Calculated properties

At the DFT-r2SCAN level, HfFeRuGe in F-43m, No. 216 shows a Hf root mean square displacement (1D RMSD) at 0 K of 0.027 Å, a Fe root mean square displacement (1D RMSD) at 0 K of 0.038 Å, a Ru root mean square displacement (1D RMSD) at 0 K of 0.031 Å and a Ge root mean square displacement (1D RMSD) at 0 K of 0.037 Å. At the DFT-r2SCAN level, TaFeB in P-62m, No. 189 shows a Ta root mean square displacement (1D RMSD) at 0 K of 0.025 Å, a Fe root mean square displacement (1D RMSD) at 0 K of 0.035 Å and a B root mean square displacement (1D RMSD) at 0 K of 0.055 Å. At the DFT-r2SCAN level, DyBi2O4I in P4/mmm, No. 123 shows a Dy root mean square displacement (1D RMSD) at 0 K of 0.032 Å, a Bi root mean square displacement (1D RMSD) at 0 K of 0.030 Å, an O root mean square displacement (1D RMSD) at 0 K of 0.056 Å and an I root mean square displacement (1D RMSD) at 0 K of 0.044 Å. At the r2SCAN+rVV10 level, CsGdZnSe3 in Cmcm, No. 63 shows a Cs root mean square displacement (1D RMSD) at 0 K of 0.050 Å, a Gd root mean square displacement (1D RMSD) at 0 K of 0.037 Å, a Zn root mean square displacement (1D RMSD) at 0 K of 0.049 Å and a Se root mean square displacement (1D RMSD) at 0 K of 0.044 Å. At the DFT-r2SCAN level, Ag2InGaS4 in I-4, No. 82 shows an Ag root mean square displacement (1D RMSD) at 0 K of 0.056 Å, an In root mean square displacement (1D RMSD) at 0 K of 0.043 Å, a Ga root mean square displacement (1D RMSD) at 0 K of 0.045 Å and a S root mean square displacement (1D RMSD) at 0 K of 0.054 Å. According to r2SCAN+U+rVV10, FeIrBr6 in P-31c, No. 163 has a Fe root mean square displacement (1D RMSD) at 0 K of 0.048 Å, an Ir root mean square displacement (1D RMSD) at 0 K of 0.032 Å and a Br root mean square displacement (1D RMSD) at 0 K of 0.046 Å. At the DFT-r2SCAN level, AgMnCrS4 in Imma shows an Ag root mean square displacement (1D RMSD) at 0 K of 0.044 Å, a Mn root mean square displacement (1D RMSD) at 0 K of 0.042 Å, a Cr root mean square displacement (1D RMSD) at 0 K of 0.043 Å and a S root mean square displacement (1D RMSD) at 0 K of 0.049 Å. At the DFT-r2SCAN level, Pr4NS3Cl3 in P63mc shows a Pr root mean square displacement (1D RMSD) at 0 K of 0.039 Å, a N root mean square displacement (1D RMSD) at 0 K of 0.055 Å, a S root mean square displacement (1D RMSD) at 0 K of 0.055 Å and a Cl root mean square displacement (1D RMSD) at 0 K of 0.061 Å.